{"formula": "Sb(0001) on a SiO₂(110) (rutile type) substrate", "xc": "r²SCAN+rVV10", "vertical distance across the interface [Å]": 2.71}
{"formula": "In(101) on a TaN(110) (rock salt type) substrate", "xc": "r²SCAN+rVV10", "vertical distance across the interface [Å]": 2.21}